Simulation summary

In4As3S [I-42m, No. 121] | r2SCAN+rVV10 | mean atomic volume: 29 Å³/atom
Mg5Au6Ga [Immm] | r2SCAN | ε2 at 0.5 eV excluding the intraband (Drude) term: 99 | ε2 at 0.75 eV excluding the intraband (Drude) term: 52 | ε2 at 1 eV excluding the intraband (Drude) term: 38 | ε2 at 1.25 eV excluding the intraband (Drude) term: 37 | ε2 at 1.5 eV excluding the intraband (Drude) term: 37 | ε2 at 2 eV excluding the intraband (Drude) term: 16
La3InB [Pm-3m, No. 221] | r2SCAN | Fermi-level density of states: 1.05 per eV per atom
Pt2Sn5 [R-3m, No. 166] | PET-OMAD-S (machine-learned potential) | shear modulus (VRH average): 14.97 GPa | VRH Young's modulus: 42.33 GPa | elastic stiffness constant C11: 102.7 GPa | elastic stiffness constant C12: 68.59 GPa | elastic stiffness constant C13: 72.10 GPa | elastic stiffness constant C33: 106.7 GPa
sulvanite Cu3NbTe4, W replacing Nb | DD-RSH-CAM (remark: further charges may be stable) | transition level ε(+/0) measured from the VBM: 0.96 eV | transition level ε(+/0) measured down from the CBM: 0.67 eV | transition level ε(0/−) measured from the VBM: 1.41 eV | transition level ε(0/−) measured down from the CBM: 0.22 eV
NiFeTa4O12 [Cmmm, No. 65], 600 K | r2SCAN+U | cutoff frequency for 50% of the phonon heat transport in 100 nm grains: 91 cm⁻¹ | cutoff frequency for 90% of the phonon heat transport in 100 nm grains: 323 cm⁻¹
β-As2Te3 [R-3m], sheet, 3 layers | LDA | cleavage energy Ecl: 0.3 J/m2
Fe4Co3 [I4/mmm, No. 139] | r2SCAN | worst-axis ρ0λ: 12.6 ×10⁻¹⁶ Ω m² | charge-current spin polarization Pj: 83 %
RbK2CeBr6 [P2_1/c, No. 14] | r2SCAN+U | closest Ce–Br contact distance: 2.90 Å | closest K–Br contact distance: 3.30 Å | closest Rb–Br contact distance: 3.30 Å
SnAuAgIn [I-4m2, No. 119] | r2SCAN-L | density of states within about 0.2 eV of the Fermi energy: 0.379 states/eV per atom
YGaAl [C2/m] | r2SCAN | reflectance trough wavelength: 650 nm | reflectivity at the dip wavelength: 48 %
Ca2MgZn7 [P-4m2, No. 115] | r2SCAN | Zn 3d orbital occupancy per atom: 10 | mean energy of the filled zinc 3d states measured from the Fermi level: -7.45 eV
K3Cr11S18 [C2/m, No. 12], 600 K | r2SCAN | frequency ω at which the normalized cumulative κL reaches 50%: 83 cm⁻¹ | frequency ω at which the normalized cumulative κL reaches 90%: 191 cm⁻¹
Mg3Pt4B3 [I-43d] | r2SCAN | DOS(EF) (with SOC): 0.13 per eV per atom | SOC-corrected cohesive energy: 4.98 eV/atom
Rb2NpS3 [C2/m, No. 12] | r2SCAN+rVV10 shifted to the HSE06 gap | calculated energy difference ΔE (absorption onset minus band gap): 0.04 eV | threshold energy for direct absorption of 10 per micrometer: 2.67 eV | α_dir(589 nm): 0.00 per μm | ideal solar cell efficiency η (thickness L = 0.5 μm, direct absorption): 10.3 %
Cu4In3AlSe8 [P1, No. 1], holes in the valence band | HSE06 + SOC | thermoelectric power at 900 K and a carrier density of 1e+18 cm⁻³: 664 uV/K | thermoelectric power at 900 K and a carrier density of 1e+19 cm⁻³: 492 uV/K | thermoelectric power at 900 K and a carrier density of 1e+20 cm⁻³: 299 uV/K | thermoelectric power at 900 K and a carrier density of 1e+21 cm⁻³: 133 uV/K
MoCoP [Pnma, No. 62] | r2SCAN | total magnetic moment per atom: 0.0 μ_B/atom
TiTaNiAu [P4mm] | r2SCAN | C11: 264 GPa | C12: 161 GPa | C13: 149 GPa | C33: 261 GPa | C44: 104 GPa | C66: 110 GPa
Na4NpSb3Te8 [R-3m] | r2SCAN+rVV10 | total magnetic moment per atom: 0.0 μ_B/atom
AcAg2Ge2 [I4/mmm, No. 139] | r2SCAN | electric field gradient Vzz at Ac: 6.75 ×10²¹ V/m² | Ac quadrupolar asymmetry parameter ηQ: 0.00 | electric field gradient Vzz at Ag: -3.24 ×10²¹ V/m² | Ag quadrupolar asymmetry parameter ηQ: 0.00 | electric field gradient Vzz at Ge: 6.64 ×10²¹ V/m² | Ge quadrupolar asymmetry parameter ηQ: 0.00
Nb4O5 [P4_2/nmc, No. 137] | r2SCAN+DMFT at 600 K, paramagnetic | DMFT mass enhancement: 1.13 | DMFT electronic specific heat coefficient per formula unit: 3.7 mJ/(mol K²) | largest single-axis instantaneous local moment from dynamical mean-field theory: 1.56 μB | largest long-lived local moment along one axis in paramagnetic DMFT: 0.10 μB | calculated paramagnetic-phase band gap from dynamical mean-field theory: 0.0 eV
LaYS2F2 [P4mm, No. 99] | HSE06 | calculated bandgap energy: 2.3 eV
Ba5Bi4 [Cmce, No. 64] | r2SCAN+rVV10 shifted to the HSE06 gap | calculated energy difference ΔE (absorption onset minus band gap): 0.45 eV | threshold energy for direct absorption of 10 per micrometer: 1.52 eV | α_dir(589 nm): 35 per μm | ideal solar cell efficiency η (thickness L = 0.5 μm, direct absorption): 7.8 %
SnGe2O6 [C2/c, No. 15], holes in the valence band | HSE06 + SOC | maximum power factor divided by relaxation time at 300 K: 10 ×10¹⁰ W/(m K² s) | maximum power factor divided by relaxation time at 600 K: 16 ×10¹⁰ W/(m K² s) | maximum power factor divided by relaxation time at 900 K: 17 ×10¹⁰ W/(m K² s)